Simulation summary

crystal & symmetry & theory & remark & result \\
\hline
ScMg$_{2}$Ge & P4/mmm & rVV10 & - & conventional cell volume 78.87 Å³; number of formula units Z 1 \\
CuBaTeF & P4/nmm & r2SCAN+D3(BJ) & - & conventional cell volume 180.3 Å³; number of formula units Z 2 \\
Rb$_{4}$P$_{3}$ & Cmcm & r2SCAN+rVV10 & - & conventional cell volume 917.6 Å³; number of atoms in the cell 28 \\
Nb2Cr2CN & P4mm & SevenNet-0 (machine-learned potential) & - & conventional cell volume (6 atoms) 67.88 Å³; volume per atom 11.31 Å³ \\
Cu$_{2}$Au$_{2}$Cs$_{4}$TeSe$_{2}$S & P1 & PBEsol & doubtful: it relaxed to a cell whose proportions differ from the given one's by over 8% & conventional cell volume 450.2 Å³; number of formula units Z 1 \\
GaGeBi2 & P3m1 & r2SCAN+rVV10 & - & conventional cell volume 2433 Å³; number of formula units Z 20 \\
Tl4Ba3V4O15 & R-3m & r2SCAN+U & - & conventional cell volume (hexagonal axes, 78 atoms) 1320 Å³; volume per atom 16.92 Å³ \\
Mg$_{2}$SSe & Pmmn & r²SCAN & - & conventional cell volume (8 atoms) 151.5 Å³ \\
GaBeAsTe & Pmn2$_{1}$ & r2SCAN+rVV10 & - & conventional cell volume (8 atoms) 179.4 Å³ \\
Ga$_{2}$Fe$_{4}$VTa & I4/mmm & MACE-MPA-0 (machine-learned potential) & - & conventional cell volume 201.6 Å³; number of formula units Z 2 \\
AlCu & Pm$\bar{3}$m & PET-OMat-S (machine-learned potential) & - & conventional cell volume 26.36 Å³; number of atoms in the cell 2 \\
Mo$_{2}$NbS$_{6}$ & Cm & GFN1-xTB (tight binding) & - & conventional cell volume 304.2 Å³; number of formula units Z 2 \\
Mg2Fe2Se5 & C2/m & r2SCAN+rVV10 & - & conventional cell volume (Z = 4) 762.1 Å³ \\
RaCo$_{2}$P$_{2}$O$_{8}$ & P$\bar{3}$ & r2SCAN+U & - & conventional cell volume 206.3 Å³; number of formula units Z 1; volume per atom 15.87 Å³ \\
NaPSSe & R3m & PBE & - & conventional cell volume (hexagonal axes, 12 atoms) 245.4 Å³ \\
Rb2TiWN4 & I-4 & PBEsol & - & conventional cell volume 292.9 Å³; number of atoms in the cell 16; volume per atom 18.31 Å³ \\
V7Rh & Im-3m & r²SCAN & - & conventional cell volume 210.9 Å³; number of formula units Z 2 \\
ZnHg$_{2}$CdTe$_{4}$ & I$\bar{4}$ & CAM-B3LYP & - & conventional cell volume 540.0 Å³; number of atoms in the cell 16; volume per atom 33.75 Å³ \\
Na9Ta2VTe12 & P3m1 & HSE06 & - & conventional cell volume 768.0 Å³; number of formula units Z 1 \\
RbCaSbBr6 & P312 & LDA & doubtful: it relaxed to a cell whose proportions differ from the given one's by over 8% & conventional cell volume (9 atoms) 309.5 Å³; volume per atom 34.39 Å³ \\
SnPr$_{3}$Te$_{2}$ & C2/c & r2SCAN+rVV10 & - & conventional cell volume (Z = 4) 791.5 Å³ \\
InScY$_{2}$N$_{4}$ & Pmmm & LDA & - & conventional cell volume 103.6 Å³; number of atoms in the cell 8 \\
MgCs$_{3}$Cl$_{5}$ & I4/mcm & r2SCAN+rVV10 & - & conventional cell volume 1217 Å³; number of formula units Z 4 \\
NbAlO$_{4}$ & I$\bar{4}$m2 & optB86b-vdW & - & conventional cell volume 140.7 Å³; number of formula units Z 2 \\